Simulation summary

[r2SCAN+rVV10] hexagonal LiO (10-10) with a face-centered cubic Ag (110) overlayer: shortest distance across the interface = 2.11 angstrom, interface dipole potential = 1.02 eV
[r2SCAN] Y3Mg2TiS8 [R-3m]: mean on-site interatomic force constant (IFC) for Y = 148 N/m, mean on-site interatomic force constant (IFC) for Mg = 89 N/m, mean on-site interatomic force constant (IFC) for Ti = 113 N/m, mean on-site interatomic force constant (IFC) for S = 113 N/m
[PET-OMat-S (machine-learned potential)] tetragonal Mg4RbP2As [P4/mmm]: lowest zone-center optical phonon frequency (negative if imaginary) = 32.89 1/cm, mean phonon thermal conductivity κ_ph at a temperature of 300 K = 2.275 W/mK, κ_ph(300 K) perpendicular to the c axis = 3.157 W/mK, lattice contribution to the c-axis thermal conductivity at 300 K = 0.510 W/mK, κ_l,avg (300 K, no isotope scattering) = 2.323 W/mK
[r2SCAN] hexagonal Co7Ge4 [P-6m2]: theoretical density = 8.66 g/cm3